Simulation summary

With r²SCAN, we obtain for LiHfPtAl (space group F-43m) a conventional cell volume of 248.8 Å³, a number of formula units Z of 4 and a volume per atom of 15.55 Å³.
With GAM, we obtain for Sr2Pd2Au2Si3Ge (space group C2) a unit cell volume of 395.5 Å³, a number of formula units Z of 2 and a volume per atom of 19.77 Å³.
Calculations on Mg2FeCu3 (space group R-3m) with PET-OMat-S (machine-learned potential) (remark: not the ground state) yield a volume of the conventional unit cell (hexagonal axes, 18 atoms) of 263.3 Å³.
With GGA-PBEsol, we obtain for Hf8Ru3Pt (space group P4/mmm) a unit-cell volume of 218.2 Å³ and a number of atoms in the cell of 12.
With r²SCAN, we obtain for Na3PO4 (space group Pnma) a unit cell volume (Z = 4) of 404.5 Å³ and a volume per atom of 12.64 Å³.
Calculations on ZnSiBi2 (space group I-42d) with r²SCAN+rVV10 yield a unit cell volume of 481.9 Å³ and a number of formula units Z of 4.
With r²SCAN+rVV10, we obtain for RbAuBr2 (space group R-3m) a unit cell volume (hexagonal axes, Z = 3) of 573.7 Å³.
With r²SCANh, we obtain for SrCa2MoO6 (space group P-1) a unit cell volume of 288.2 Å³ and a number of formula units Z of 2.
With r²SCAN, we obtain for ScOF (space group Imma) a unit cell volume of 167.8 Å³ and a number of formula units Z of 4.
Calculations on Y2Ti3O9 (space group Pna2_1) with r²SCAN yield a unit-cell volume of 671.4 Å³ and a number of formula units Z of 4.
Calculations on Mg3MnO4 (space group R-3m) with r²SCAN yield a conventional cell volume (hexagonal axes, 24 atoms) of 232.1 Å³.
Calculations on RbUO3Cl (space group P2_1/m) with PBEsol+SOC yield a cell volume V of 248.8 Å³ and a number of formula units Z of 2.
Calculations on KInS2 (space group C2/c) with B3LYP yield a cell volume V of 1919 Å³, a number of formula units Z of 16 and a volume per atom of 29.98 Å³.
With HSE06+D3(BJ), we obtain for Zr3Se2Te4 (space group P-3m1) a unit cell volume of 237.4 Å³, a number of atoms in the cell of 9 and a volume per atom of 26.38 Å³.
With DFT-LDA, we obtain for CaAl2 (space group R-3m) (remark: doubtful: it relaxed to a cell whose proportions differ from the given one's by over 8%) a cell volume (hexagonal axes) of 200.4 Å³, a number of formula units Z of 3 and a volume per atom of 22.27 Å³.
Calculations on Ir3Ni2GeSi4 (space group Amm2) with GGA-PBEsol yield a unit-cell volume (Z = 2) of 275.5 Å³ and a volume per atom of 13.77 Å³.
Calculations on CdIn2S4 (space group I-42m) with GGA-PBEsol yield a volume of the unit cell (Z = 2) of 350.1 Å³.
Calculations on Mg2PCl (space group P3m1) with PBE+D3+SOC yield a cell volume of 87.40 Å³, a number of atoms in the cell of 4 and a volume per atom of 21.85 Å³.
With GGA-PBEsol, we obtain for BaAuP (space group I-4m2) a cell volume V (12 atoms) of 297.2 Å³.
Calculations on RbReN3Cl5 (space group Immm) with r²SCAN+rVV10 yield a volume of the unit cell (Z = 4) of 1039 Å³.
With DFT-LDA, we obtain for Sr5PbTe6 (space group P-31m) a conventional cell volume (Z = 1) of 422.4 Å³.
Calculations on ScAl2Si (space group Cmcm) with SCAN yield a cell volume V of 270.6 Å³, a number of atoms in the cell of 16 and a volume per atom of 16.91 Å³.
Calculations on Co15Ni2Sn (space group Cmcm) with r²SCAN yield a cell volume V (72 atoms) of 846.7 Å³.
Calculations on HgZnO2 (space group R-3m) with r²SCANh yield a unit-cell volume (hexagonal axes, 12 atoms) of 160.6 Å³ and a volume per atom of 13.38 Å³.
Calculations on LiHfRhGe (space group F-43m) with HSE yield a volume of the unit cell of 234.4 Å³ and a number of atoms in the cell of 16.
With r²SCAN, we obtain for Heusler Co2FeGe (space group Fm-3m) a cell volume (16 atoms) of 185.4 Å³.
With rVV10, we obtain for Pb2TiSnO6 (space group P4mm) a unit-cell volume (Z = 1) of 144.8 Å³.
With HSE, we obtain for Rb2CdCl2Br2 (space group I4/mmm) a unit cell volume of 477.7 Å³ and a number of atoms in the cell of 14.
With HSE, we obtain for TiVN (space group P3m1) a unit cell volume (Z = 1) of 33.11 Å³.
Calculations on Pd6NiBi (space group P4/mmm) with OFR2 yield a unit cell volume (8 atoms) of 122.5 Å³.
With r²SCAN, we obtain for TiMnCuBe3 (space group R3m) a unit cell volume (hexagonal axes) of 192.8 Å³, a number of atoms in the cell of 18 and a volume per atom of 10.71 Å³.
Calculations on Ba2LuAuO6 (space group Fm-3m) with r²SCAN yield a unit cell volume (40 atoms) of 576.1 Å³.